{"compound": "ordered Ba0.25Sr0.75TiO3", "space_group": "I4mm, #107", "method": "r²SCAN + spin-orbit coupling", "valence-band spin splitting [meV]": 0.00, "conduction-band spin splitting [meV]": 0.00}
{"compound": "C3H14F2N2O13S2U2", "space_group": "P21, #4", "method": "r²SCAN + spin-orbit coupling", "valence-band spin splitting [meV]": 18, "valence-band spin-splitting constant [eV Å]": 0.09, "conduction-band spin splitting [meV]": 15, "linear spin-splitting coefficient of the conduction band [eV Å]": 0.10}
{"compound": "Cu6Zn3As4S12", "space_group": "P1, #1", "method": "r²SCAN + spin-orbit coupling", "valence-band spin splitting [meV]": 0.00, "valence-band spin-splitting constant [eV Å]": 0.09, "conduction-band spin splitting [meV]": 0.00, "linear spin-splitting coefficient of the conduction band [eV Å]": 0.06}
{"compound": "C24H16Br4Cu2FeN8", "space_group": "P-1", "method": "r²SCAN + spin-orbit coupling", "valence-band spin splitting [meV]": 0.00, "valence-band spin-splitting constant [eV Å]": 0.00, "conduction-band spin splitting [meV]": 0.00, "linear spin-splitting coefficient of the conduction band [eV Å]": 0.00}
{"compound": "AuScS2", "space_group": "C2/m, #12", "method": "r²SCAN + spin-orbit coupling", "valence-band spin splitting [meV]": 0.00, "valence-band spin-splitting constant [eV Å]": 0.00, "conduction-band spin splitting [meV]": 0.00, "linear spin-splitting coefficient of the conduction band [eV Å]": 0.00}
{"compound": "ordered Ag2Se0.5S0.5", "space_group": "I41md, #109", "method": "r²SCAN + spin-orbit coupling", "valence-band spin splitting [meV]": 0.00, "conduction-band spin splitting [meV]": 0.00}
{"compound": "Tl3La2BiS6", "space_group": "C2/m, #12", "method": "r²SCAN + spin-orbit coupling", "valence-band spin splitting [meV]": 0.00, "valence-band spin-splitting constant [eV Å]": 0.00, "conduction-band spin splitting [meV]": 0.00, "linear spin-splitting coefficient of the conduction band [eV Å]": 0.00}
{"compound": "CeNBr", "space_group": "P4/nmm, #129", "method": "r²SCAN + spin-orbit coupling", "valence-band spin splitting [meV]": 0.00, "valence-band spin-splitting constant [eV Å]": 0.00, "conduction-band spin splitting [meV]": 0.00, "linear spin-splitting coefficient of the conduction band [eV Å]": 0.00}
{"compound": "K3AuS2", "space_group": "R-3c, #167", "method": "r²SCAN + spin-orbit coupling", "valence-band spin splitting [meV]": 0.00, "valence-band spin-splitting constant [eV Å]": 0.00, "conduction-band spin splitting [meV]": 0.00, "linear spin-splitting coefficient of the conduction band [eV Å]": 0.00}
{"compound": "Cs2Rb2P2O7", "space_group": "C2/m", "method": "r²SCAN + spin-orbit coupling", "valence-band spin splitting [meV]": 0.00, "valence-band spin-splitting constant [eV Å]": 0.00, "conduction-band spin splitting [meV]": 0.00, "linear spin-splitting coefficient of the conduction band [eV Å]": 0.00}
{"compound": "BaCu2SnSe4", "space_group": "I222, #23", "method": "r²SCAN + spin-orbit coupling", "valence-band spin splitting [meV]": 0.00, "valence-band spin-splitting constant [eV Å]": 0.09, "conduction-band spin splitting [meV]": 0.00, "linear spin-splitting coefficient of the conduction band [eV Å]": 0.08}
{"compound": "NbPtGa", "space_group": "F-43m, #216", "method": "r²SCAN + spin-orbit coupling", "valence-band spin splitting [meV]": 0.00, "valence-band spin-splitting constant [eV Å]": 0.09, "conduction-band spin splitting [meV]": 0.00, "linear spin-splitting coefficient of the conduction band [eV Å]": 0.19}
{"compound": "RbGeBrF2", "space_group": "P21/m, #11", "method": "r²SCAN + spin-orbit coupling", "valence-band spin splitting [meV]": 0.00, "valence-band spin-splitting constant [eV Å]": 0.00, "conduction-band spin splitting [meV]": 0.00, "linear spin-splitting coefficient of the conduction band [eV Å]": 0.00}
{"compound": "LaMgH5", "space_group": "Cmcm, #63", "method": "r²SCAN + spin-orbit coupling", "valence-band spin splitting [meV]": 0.00, "valence-band spin-splitting constant [eV Å]": 0.00, "conduction-band spin splitting [meV]": 0.00, "linear spin-splitting coefficient of the conduction band [eV Å]": 0.00}
{"compound": "CaGa2Se4", "space_group": "Fddd, #70", "method": "r²SCAN + spin-orbit coupling", "valence-band spin splitting [meV]": 0.00, "valence-band spin-splitting constant [eV Å]": 0.00, "conduction-band spin splitting [meV]": 0.00, "linear spin-splitting coefficient of the conduction band [eV Å]": 0.00}
{"compound": "TlRhF4", "space_group": "C2/c, #15", "method": "r²SCAN + spin-orbit coupling", "valence-band spin splitting [meV]": 0.00, "valence-band spin-splitting constant [eV Å]": 0.00, "conduction-band spin splitting [meV]": 0.00, "linear spin-splitting coefficient of the conduction band [eV Å]": 0.00}
{"compound": "Na2Cu2ZrS4", "space_group": "C2/m, #12", "method": "r²SCAN + spin-orbit coupling", "valence-band spin splitting [meV]": 0.00, "valence-band spin-splitting constant [eV Å]": 0.00, "conduction-band spin splitting [meV]": 0.00, "linear spin-splitting coefficient of the conduction band [eV Å]": 0.00}
{"compound": "ordered K3OI0.5Br0.5", "space_group": "P4/mmm, #123", "method": "r²SCAN + spin-orbit coupling", "valence-band spin splitting [meV]": 0.00, "valence-band spin-splitting constant [eV Å]": 0.00, "conduction-band spin splitting [meV]": 0.00, "linear spin-splitting coefficient of the conduction band [eV Å]": 0.00}
{"compound": "InSnS2", "space_group": "P-1", "method": "r²SCAN + spin-orbit coupling", "valence-band spin splitting [meV]": 0.00, "valence-band spin-splitting constant [eV Å]": 0.00, "conduction-band spin splitting [meV]": 0.00, "linear spin-splitting coefficient of the conduction band [eV Å]": 0.00}
{"compound": "Sr2AcTaN4", "space_group": "Pmn21, #31", "method": "r²SCAN + spin-orbit coupling", "valence-band spin splitting [meV]": 21, "valence-band spin-splitting constant [eV Å]": 0.31, "conduction-band spin splitting [meV]": 0.00}
{"compound": "AcGaZrO5", "space_group": "C2/c, #15", "method": "r²SCAN + spin-orbit coupling", "valence-band spin splitting [meV]": 0.00, "valence-band spin-splitting constant [eV Å]": 0.00, "conduction-band spin splitting [meV]": 0.00, "linear spin-splitting coefficient of the conduction band [eV Å]": 0.00}
{"compound": "PtN2", "space_group": "Pa-3, #205", "method": "r²SCAN + spin-orbit coupling", "valence-band spin splitting [meV]": 0.00, "valence-band spin-splitting constant [eV Å]": 0.00, "conduction-band spin splitting [meV]": 0.00, "linear spin-splitting coefficient of the conduction band [eV Å]": 0.00}
{"compound": "Rb4SrCl6", "space_group": "R-3c, #167", "method": "r²SCAN + spin-orbit coupling", "valence-band spin splitting [meV]": 0.00, "valence-band spin-splitting constant [eV Å]": 0.00, "conduction-band spin splitting [meV]": 0.00, "linear spin-splitting coefficient of the conduction band [eV Å]": 0.00}
{"compound": "Tl3Y2SbS6", "space_group": "C2/m, #12", "method": "r²SCAN + spin-orbit coupling", "valence-band spin splitting [meV]": 0.00, "valence-band spin-splitting constant [eV Å]": 0.00, "conduction-band spin splitting [meV]": 0.00, "linear spin-splitting coefficient of the conduction band [eV Å]": 0.00}
{"compound": "Ba3S4I2", "space_group": "C2/c, #15", "method": "r²SCAN + spin-orbit coupling", "valence-band spin splitting [meV]": 0.00, "valence-band spin-splitting constant [eV Å]": 0.00, "conduction-band spin splitting [meV]": 0.00, "linear spin-splitting coefficient of the conduction band [eV Å]": 0.00}
{"compound": "tetragonal double perovskite Sr2CdWO6", "method": "r²SCAN + spin-orbit coupling", "valence-band spin splitting [meV]": 0.00, "valence-band spin-splitting constant [eV Å]": 0.00, "conduction-band spin splitting [meV]": 0.00, "linear spin-splitting coefficient of the conduction band [eV Å]": 0.00}
{"compound": "CsNaZnCl4", "space_group": "P21/m", "method": "r²SCAN + spin-orbit coupling", "valence-band spin splitting [meV]": 0.00, "valence-band spin-splitting constant [eV Å]": 0.00, "conduction-band spin splitting [meV]": 0.00, "linear spin-splitting coefficient of the conduction band [eV Å]": 0.00}
{"compound": "Li4Al3Ge3O12I", "space_group": "P-43n, #218", "method": "r²SCAN + spin-orbit coupling", "valence-band spin splitting [meV]": 0.00, "conduction-band spin splitting [meV]": 0.00}
{"compound": "Sr2H2IBr", "space_group": "P4mm", "method": "r²SCAN + spin-orbit coupling", "valence-band spin splitting [meV]": 0.00, "conduction-band spin splitting [meV]": 0.00}
{"compound": "YSc3S6", "space_group": "P21/m, #11", "method": "r²SCAN + spin-orbit coupling", "valence-band spin splitting [meV]": 0.00, "valence-band spin-splitting constant [eV Å]": 0.00, "conduction-band spin splitting [meV]": 0.00, "linear spin-splitting coefficient of the conduction band [eV Å]": 0.00}
{"compound": "Cs4PoSe", "space_group": "P4/mmm", "method": "r²SCAN + spin-orbit coupling", "valence-band spin splitting [meV]": 0.00, "valence-band spin-splitting constant [eV Å]": 0.00, "conduction-band spin splitting [meV]": 0.00, "linear spin-splitting coefficient of the conduction band [eV Å]": 0.00}
{"compound": "SrNb2O6", "space_group": "C2/m, #12", "method": "r²SCAN + spin-orbit coupling", "valence-band spin splitting [meV]": 0.00, "valence-band spin-splitting constant [eV Å]": 0.00, "conduction-band spin splitting [meV]": 0.00, "linear spin-splitting coefficient of the conduction band [eV Å]": 0.00}